DFT results

ordered TiS₀.₅Se₀.₅Te (Pm, no. 6) | rVV10 | minimum optical phonon frequency ω_min at the Γ point (imaginary modes negative): 84.19 cm⁻¹
BeLi₂Si₂Te₂Se₄ (Fdd2, no. 43) | r2SCANh | V/N: 24.4 Å^3/atom
CuTeSeI (P2₁/c, no. 14), temperature: 600, bands: hse06, carriers: holes, doping: 19 | phonons at Γ and the response to a field (r2SCAN+rVV10) | static dielectric constant εs (AMSET input): 12.9 | effective POP energy: 10 meV
AlAgLa (Imm2, no. 44) | r²SCAN | EFG tensor eigenvalue Vzz for Ag: 15.6 ×10²¹ V/m² | Ag-site field-gradient asymmetry parameter: 0.15 | EFG tensor eigenvalue Vzz for Al: 0.72 ×10²¹ V/m² | Al-site field-gradient asymmetry parameter: 0.54 | unsigned quadrupole coupling constant (QCC) of Al: 2.57 MHz | highest nuclear quadrupole resonance frequency of aluminum: 0.733 MHz
Ba6In2O (Fm-3m) | r²SCAN | λ at the reflectance dip: 450 nm | R at the reflectance dip: 28 %
ordered CaPt₂Ge₁.₅Si₀.₅ (P4̄m2, no. 115) | r²SCAN (remark: elastically unstable) | C11: 169 GPa | C12: 70.5 GPa | C13: 115 GPa | C33: 190 GPa | C44: 41.1 GPa | C66: -5.7 GPa
black dioptase (CuSiO3) (R-3) | r2SCAN+U+rVV10 | net magnetization: 0.00 μB per atom
vanadium tetrafluoride (VF₄) (P2₁/c, no. 14) | HSE | highest spin magnetic moment among all atomic sites: 0.831 Bohr magnetons
ZnNiP2O7 (P21/c) | r2SCAN+U | net magnetization: 0.00 μB per atom
PuAgLiO₄ (Imma, no. 74) | r2SCAN+U | V/N: 13.6 Å^3/atom
cadmium oxide (CdO) (Fm3̄m, no. 225) | HSE06 with spin–orbit coupling | 600 K conductivity-to-relaxation-time ratio (undoped): 0.0029 ×10¹⁸ per Ω m s | 900 K conductivity-to-relaxation-time ratio (undoped): 0.091 ×10¹⁸ per Ω m s
V₂MnAg₂RaO₈ (P3̄, no. 147) | r2SCAN+U (remark: the magnetic order is undecided) | net magnetization: 0.36 μB per atom
RhSb3 (Im-3) | HSE | G (polycrystalline average): 63.6 GPa | isotropic Young's modulus: 158 GPa | effective isotropic Poisson ratio: 0.242 | elastic tensor component C11: 204 GPa | elastic tensor component C12: 51.1 GPa | elastic tensor component C13: 51.1 GPa
SnIn₂Ag₉ (P4/mmm, no. 123) | r²SCAN | shear modulus: 23.3 GPa | Young's modulus E: 64.3 GPa | Poisson ratio: 0.38 | calculated density: 9.86 g/cm^3 | bulk modulus B: 90.6 GPa | Ranganathan–Ostoja-Starzewski anisotropy index: 1.7
OsMgO₄ (Pnc2, no. 30) | GGA-PBEsol | minimum optical phonon frequency ω_min at the Γ point (imaginary modes negative): 164.3 cm⁻¹
Zr2Ti5Co2Pd (P4/mbm) | r²SCAN | mean imaginary part of the interband dielectric function from 800 to 2500 nm: 46